Simulation summary

CGe4Si3 (Pm), -2.4% biaxial strain in the (100) plane by optB88-vdW => calculated bandgap energy 0.00 eV
Br6IrPb (C2/m) by r2SCAN+rVV10 => calculated bandgap energy 0.00 eV
B36CMg3Si9 (R3m) by DFT-HSE06 => calculated bandgap energy 1.64 eV
PdS5V2 (C2/m) by DFT-HSE06 => calculated bandgap energy 0.00 eV
Mn4MoTa (P63mc), no spin by DFT-r2SCAN => calculated bandgap energy 0.00 eV
Ba3GeKSe3 (I-43m) by DFT-HSE06 => calculated bandgap energy 1.68 eV
Al2S5Sn2 (Pna21) by DFT-r2SCAN => calculated bandgap energy 2.06 eV
BaCu3LaSb4Th (R3m) by DFT-HSE06 => calculated bandgap energy 0.00 eV
AuBiCs2 (P42/m) by DFT-r2SCAN => calculated bandgap energy 1.13 eV
dimethylammonium trichlorocuprate (C2H8Cl3CuN) (C2/c) by DFT-HSE06 => calculated bandgap energy 2.88 eV
Ag4Au3, thin film exposing the (001) face, about 12 Å thick by DFT-HSE06 => calculated bandgap energy 0.00 eV
Hf3Pt2NiAl3 (P-62m) by MS-PBEl => calculated bandgap energy 0.00 eV
Br5Cd2Li5Mg2Te5Zn (Pmm2) by evGW0 => calculated bandgap energy 3.20 eV
MnV2B4 (Immm) by PBEsol+DMFT => calculated bandgap energy 0.00 eV
As2InO8Y (I-4m2) by B3LYP => calculated bandgap energy 4.51 eV
F8Rb2Te (Imm2) by DFT-r2SCAN => calculated bandgap energy 3.73 eV